{"formula": "Cu2VO4", "sg": "I41/amd", "xc": "PBEsol+Gutzwiller", "DFT+Gutzwiller mass renormalization": 1.05, "Sommerfeld coefficient γ per formula unit in the Gutzwiller approximation [mJ/(mol K²)]": 13.4, "single-component local moment m_rms of the most magnetic site within the Gutzwiller approximation (GA) [μ_B]": 0.60}
{"formula": "Sc3Zr(BO3)4", "sg": "R32", "xc": "GGA-PBE", "net magnetization [μ_B/atom]": 0.05}
{"formula": "ThTaO4Cl", "sg": "P-1", "xc": "r²SCAN", "density [g/cm³]": 6.64, "energy relative to competing phases [meV/atom]": 64, "atomisation energy per atom [eV atom⁻¹]": 7.07}
{"formula": "titanium(IV) telluride", "sg": "R3m", "xc": "r²SCAN", "remark": "doubtful", "density of states within about 0.2 eV of the Fermi energy [states/eV per atom]": 0.338}
{"formula": "RaCuO2I", "sg": "Cmcm", "xc": "HSE", "computed minimum direct energy gap [eV]": 1.63, "density [g/cm³]": 5.83, "energy relative to competing phases [meV/atom]": 9}
{"formula": "FeS", "sg": "R3m", "xc": "r2SCAN+rVV10", "density [g/cm³]": 4.51, "energy relative to competing phases [meV/atom]": 79, "atomisation energy per atom [eV atom⁻¹]": 4.45, "DOS at the Fermi level [per eV per atom]": 0.06, "expt.": "FeS (NiAs type, P63/mmc): cohesive energy = 4.14 eV per atom; FeS (troilite, P-62c): density = 4.83 g/cm³ (at STP)"}
{"formula": "PdPtZn2", "sg": "P4/mmm", "xc": "r²SCAN", "density [g/cm³]": 12.79, "energy relative to competing phases [meV/atom]": -2, "atomisation energy per atom [eV atom⁻¹]": 3.80, "DOS at the Fermi level [per eV per atom]": 0.21}
{"formula": "BaYAgS3", "sg": "Cmcm", "xc": "r²SCAN", "mean atomic volume [Å3/atom]": 24.4}
{"formula": "L21 TiRu2Al", "xc": "GGA-PBEsol", "density [g/cm³]": 8.409, "average nearest-neighbor distance ⟨dNN⟩ [angstrom]": 2.609, "cell parameter a [angstrom]": 6.026, "⟨d⟩ from the Ru site to its 8 NNs [angstrom]": 2.609}
{"formula": "PbHgF6", "sg": "R-3", "xc": "HSE06, on r2SCAN's cells", "HSE06 band gap pressure coefficient [meV per GPa]": 40, "HSE06 bandgap deformation potential dE_g/dlnV [eV]": -0.77}
{"formula": "Mn3Ru", "sg": "Cmcm", "xc": "r²SCAN", "largest local moment [μ_B]": 3.65, "magnetization [T]": 0.82, "absolute spin polarisation at the Fermi level [%]": 21}
{"formula": "alpha-rhenium(IV) oxide", "xc": "r²SCAN", "largest local moment [μ_B]": 0.71, "magnetization [T]": 0.00, "absolute spin polarisation at the Fermi level [%]": 0.0, "lowest energy among non-FM spin configurations, referenced to FM [meV per magnetic atom]": -26}
{"formula": "ScTaB2", "sg": "Pmn21", "xc": "rev-vdW-DF2", "remark": "doubtful: it includes the strain energy of another functional's geometry", "enthalpy of formation [eV atom⁻¹]": -0.67}
{"formula": "GdCoC", "sg": "P4_2/mmc", "case": "double counting: fixed, kelvin: 600", "xc": "PBEsol+DMFT at 600 K with a fixed double counting", "percentage of magnetic-ion-derived states at the poorer edge of the DMFT gap Eg, reported as 0 if Eg is zero or set by a wide band [%]": 0.0}
{"formula": "GaBP2", "sg": "R3m", "xc": "optB88-vdW", "electron band mass [m0]": 0.33}
{"formula": "SrPtCd", "sg": "P-62m", "xc": "r²SCAN", "density [g/cm³]": 9.03, "energy relative to competing phases [meV/atom]": 8, "atomisation energy per atom [eV atom⁻¹]": 3.59, "DOS at the Fermi level [per eV per atom]": 0.29}